First-principles data

According to PET-OMAD-S (machine-learned potential), InNiSb [F-43m] has a min. optical phonon freq. at Γ (imag. as negative) of 137.7 1/cm, a mean coefficient of linear thermal expansion at T = 300 K of 15.10 ppm/°C, a heat-capacity-weighted average of the mode Grüneisen parameters at 300 K of 2.007, a constant-pressure heat capacity (Cp) at 300 K of 74.34 J/(mol K) and an entropy at 298.15 K of 118.35 J/(mol K).

According to PET-OMAD-S (machine-learned potential), tetragonal RuNb3 [P4/mmm, no. 123] has a min. optical phonon freq. at Γ (imag. as negative) of 121.5 1/cm, a mean coefficient of linear thermal expansion at T = 300 K of 7.565 ppm/°C, a heat-capacity-weighted average of the mode Grüneisen parameters at 300 K of 1.784, a constant-pressure heat capacity (Cp) at 300 K of 95.68 J/(mol K) and an entropy at 298.15 K of 130.80 J/(mol K).

According to r2SCAN, orthorhombic Ti4CN3 [Cmmm, no. 65] has a min. optical phonon freq. at Γ (imag. as negative) of 182.7 1/cm, a mean coefficient of linear thermal expansion at T = 300 K of 6.443 ppm/°C, a heat-capacity-weighted average of the mode Grüneisen parameters at 300 K of 1.785, a constant-pressure heat capacity (Cp) at 300 K of 146.32 J/(mol K) and an entropy at 298.15 K of 111.60 J/(mol K).

At the PBEsol level, orthorhombic MgBaSi [Pnma, no. 62] shows a min. optical phonon freq. at Γ (imag. as negative) of 61.39 1/cm, a mean coefficient of linear thermal expansion at T = 300 K of 18.35 ppm/°C, a heat-capacity-weighted average of the mode Grüneisen parameters at 300 K of 1.358, a constant-pressure heat capacity (Cp) at 300 K of 72.12 J/(mol K) and an entropy at 298.15 K of 104.91 J/(mol K).